* BaSn2P2 (R-3m, rhombohedral), temperature: 300, mass of: P, mass: 75.0: Boltzmann equation in PET-MAD, on a structure that the potential relaxed and DFT didn't, with P's mass set to 75 relative coherence contribution to the lattice thermal conductivity at 300 K (BTE, machine-learned potential, mass of one element modified) 2.69 %, MLP-BTE ratio of four-phonon to total scattering for heat-conducting modes at T = 300 K, with the mass of one atomic species altered 7.1 %, mean free path above which phonons carry half of the heat at 300 K (Boltzmann transport equation, machine-learned potential, altered mass for one element) 20.9 nm, lattice thermal conductivity along the a axis at 300 K from the Boltzmann transport equation using a machine learning interatomic potential, with the mass of one element altered 4.10 W/m·K, b-axis lattice thermal conductivity κ_lat at 300 K with mass substitution on one element (machine-learned interatomic potential, phonon BTE) 4.10 W/m·K, c-axis lattice thermal conductivity κ_l at T = 300 K from Boltzmann transport with a machine-learning force field (MLFF) and a modified mass for one atomic species 2.06 W/m·K